Computed values

- tetragonal TiCuSn (I4/mmm): r2SCAN meta-GGA field gradient Vzz (Ti) -0.10 ×10²¹ V/m², field gradient's asymmetry (Ti) 0.00, quadrupole coupling size (Ti) 0.612 MHz, highest NQR line (Ti) 0.131 MHz, field gradient Vzz (Cu) 1.86 ×10²¹ V/m², field gradient's asymmetry (Cu) 0.32
- tetragonal lithium tantalate (LiTaO3) (P4mm): r2SCAN meta-GGA field gradient Vzz (Li) 0.199 ×10²¹ V/m², field gradient's asymmetry (Li) 0.00, quadrupole coupling size (Li) 0.192 MHz, highest NQR line (Li) 0.096 MHz, field gradient Vzz (Ta) -1.07 ×10²¹ V/m², field gradient's asymmetry (Ta) 0.00
- tetragonal Fe5NiRh2 (I4/mmm): r2SCAN meta-GGA field gradient Vzz (Ni) 7.87 ×10²¹ V/m², field gradient's asymmetry (Ni) 0.00, quadrupole coupling size (Ni) 30.8 MHz, highest NQR line (Ni) 15.4 MHz, field gradient Vzz (Rh) 1.28 ×10²¹ V/m², field gradient's asymmetry (Rh) 0.00
- orthorhombic Hf3RhCu2 (Cmmm): r2SCAN meta-GGA field gradient Vzz (Rh) 2.88 ×10²¹ V/m², field gradient's asymmetry (Rh) 0.30, field gradient Vzz (Cu) -0.99 ×10²¹ V/m², field gradient's asymmetry (Cu) 0.00, quadrupole coupling size (Cu) 5.27 MHz, highest NQR line (Cu) 2.63 MHz